When AuAlSe2 [P-3m1, No. 164] is calculated with DFT (r2SCAN), the unit cell volume is 80.60 Å³ and the number of atoms in the cell is 4.
When HgIn2Se2 [P-3m1, No. 164] is calculated with r2SCAN+rVV10, the unit cell volume is 302.9 Å³ and the number of atoms in the cell is 10.
When MgGa2GeN4 [Pmn21, No. 31] is calculated with DFT (r2SCAN), the unit cell volume is 184.6 Å³ and the number of atoms in the cell is 16.
When Mg2ZnP2 [P3m1] is calculated with r2SCAN+rVV10, the unit cell volume (Z = 1) is 90.70 Å³ and the volume per atom is 18.14 Å³.
We ran r2SCAN+rVV10 on K2Sr(CO3)2 [R-3m, No. 166] and found that its unit cell volume (hexagonal axes, Z = 3) is 481.8 Å³.
We ran DFT (r2SCAN) on MoNiAs [Pnma, No. 62] and found that its unit cell volume (Z = 4) is 161.5 Å³.
We ran DFT (r2SCAN) on Y2ScC4S [Immm, No. 71] and found that its unit cell volume is 242.4 Å³, its number of atoms in the cell is 16 and its volume per atom is 15.15 Å³.
We ran r2SCAN+rVV10 on WAsO4 [Pmc21] and found that its unit cell volume is 364.6 Å³, its number of atoms in the cell is 24 and its volume per atom is 15.19 Å³.